DFT results

crystal  space group  method  result
InWO3  Pmc2_1, #26  r²SCAN  total spin moment 0.00 μB per formula unit
Ta2MoSi2N6  P63/mmc  r²SCAN  total magnetic moment 0.00 μB/formula unit
Sc3Fe2Sn4  C2/m, #12  r²SCAN  magnetic moment per formula unit 0.00 μB
h-boron nitride  P6_3/mmc, #194  r2SCAN+rVV10  net moment 0.00 μB per formula unit